Calculated properties

Crystal  Space group  Case  Method  Remark  Result
zirconium tin carbide MAX phase  -  -  rev-vdW-DF2  -  formation energy -0.87 eV/atom
Hf2TiO6  C2/c  temperature: 300  DFT-r2SCAN  -  lattice thermal conductivity in its best direction at 300 K by the Boltzmann equation in r2SCAN 5.80 W/(m K); mean lattice thermal conductivity with one isotope of each element at 300 K by the Boltzmann equation in r2SCAN 4.98 W/(m K); share of the heat-carrying phonons' scattering that is by four-phonon collisions at 300 K by the Boltzmann equation in r2SCAN 3.7 %; free path beyond which half of the heat is carried at 300 K by the Boltzmann equation in r2SCAN 17.6 nm; lattice thermal conductivity along a at 300 K by the Boltzmann equation in r2SCAN 4.45 W/(m K); lattice thermal conductivity along b at 300 K by the Boltzmann equation in r2SCAN 4.78 W/(m K)
CsRbLi2Sn2S4  Cm  -  DFT-PBEsol  -  computed smallest direct gap 1.561 eV
BaCoO2Cl  Cmcm  -  r2SCAN+U  -  magnetic moment 0.00 μB/atom
CaBe5As4  P-3m1  -  DFT-HSE06  -  computed smallest direct gap 1.999 eV; hole mass (harmonic mean over directions) 0.305 m_e
TaB (010)/InGaN2 (010) [wurtzite (10-10)]  -  -  r2SCAN+rVV10 with HSE06 band edges  this method failed a lab check: a barrier's change between two metals on one substrate  electron barrier -0.11 eV; hole barrier 1.71 eV
BaLu2O4  Pnma  -  DFT-r2SCAN  -  magnetic moment 0.00 μB/atom
Cu2InO4  I41/a  -  DFT-r2SCAN  -  shear modulus 69.1 GPa; Young's modulus 183 GPa; Poisson ratio 0.33; density 7.04 g/cm³; hydrostatic bulk modulus 175 GPa; universal anisotropy index 0.39
CaMg2WN4  Pmn21  -  DFT-r2SCAN  -  electron density of states mass 1.7 m_e; effective density of conduction states at 300 K 5.5e+19 per cm³; distance to the next conduction band 0.07 eV; hole mass 3.5 m_e; hole density of states mass 4.8 m_e; effective density of valence states at 300 K 2.6e+20 per cm³
Cs2NaTl3Br6  C2/m  -  r2SCAN+rVV10  -  mean Bader basin volume (Cs) 38.8 Å³; mean Bader basin volume (Na) 10.6 Å³; mean Bader basin volume (Tl) 34.6 Å³; mean Bader basin volume (Br) 42.7 Å³
In7RhGeO8  F-43m  T = 300 K  DFT-r2SCAN  -  cubic forces at classical thermal displacements percent of harmonic 17; four phonon percent of heat carrying phonons scattering 11; tunnelling percent of conductivity 7
MgTiCu4In2  P4/mmm  -  DFT-r2SCAN  -  resistivity times mean free path along worst axis 32.5 ×10⁻¹⁶ Ω m²
CuC4N2H4Cl2  C2/m  at 6 GPa  vdW-DF2  -  largest spin moment on one atom 0.516 μB
Ge5SSe2Te2  R3m  -  PET-OMAD-S (machine-learned potential)  -  lowest optical phonon at the zone centre (negative if imaginary) 41.96 cm⁻¹; mean lattice thermal conductivity at 300 K 1.087 W/(m K); lattice thermal conductivity across the c axis at 300 K 1.167 W/(m K); lattice thermal conductivity along the c axis at 300 K 0.927 W/(m K); mean lattice thermal conductivity at 300 K with a single isotope of each element 1.091 W/(m K)
CuSn  P21/m  -  DFT-HSE06  -  formation energy 0.04 eV/atom
a-(TiO2)0.788(Al2O3)0.212  -  -  r2SCAN+rVV10  a learned potential made the glass; this method failed its lab check; its conductivities tend to be low  Allen-Feldman thermal conductivity (600 K) 1.52 W/(m K)
Y3ScSe6  R-3  -  r2SCAN+rVV10  -  field gradient Vzz (Y) -4.61 ×10²¹ V/m²; field gradient's asymmetry (Y) 0.41
K2BaW2O8  R-3m  -  DFT-HSE06  -  formation energy -2.42 eV/atom
Sr4SnSe5  I4  holes  HSE06 + SOC  -  Seebeck coefficient at 600 K (doping 1e+18 per cm³) 654 μV/K; Seebeck coefficient at 600 K (doping 1e+19 per cm³) 455 μV/K; Seebeck coefficient at 600 K (doping 1e+20 per cm³) 255 μV/K; Seebeck coefficient at 600 K (doping 1e+21 per cm³) 44 μV/K
Al7C3N3(0001) slab  P63mc  top layer Al, then C  DFT-r2SCAN  -  mean surface energy 1.16 J/m²; mean tensile surface stress averaged over directions 2.7 N/m
ErMoO4Cl  C2/m  Zr dopant on an Er site  r2SCAN with HSE06 band edges  further charges may be stable  zero phonon line (hole capture at charge 0) 2.33 eV; relaxation energy (hole capture at charge 0) 1.21 eV; mean phonon energy (hole capture at charge 0) 66 meV; lower bound on the Huang Rhys factor (hole capture at charge 0) 18.4; classical barrier to nonradiative capture (hole capture at charge 0) 0.26 eV; emission peak if radiative (hole capture at charge 0) 1.12 eV
BaCaSn  P4/nmm  -  DFT-r2SCAN  -  lattice constant a 5.271 Å; lattice constant c 8.419 Å; density 4.204 g/cm³; mean distance to the nearest neighbour 3.340 Å
LiNbOsSn  F-43m  -  DFT-r2SCAN  -  hole mass (harmonic mean over directions) 0.479 m_e
FrRbAg2Te2  P-3m1  -  DFT-r2SCAN  -  r2SCAN gap without the coupling 0.89 eV